Calculated properties

Calculations on the triclinic LiAg<sub>5</sub>Cd<sub>4</sub>(010) surface (space group P-1) with r2SCAN yield a work function of 3.74 eV.

With r2SCAN, we obtain for the (001) surface of La2Mg4CoCu (space group Amm2) (ending in half a plane of La over 2 Mg) a work function of 2.79 eV.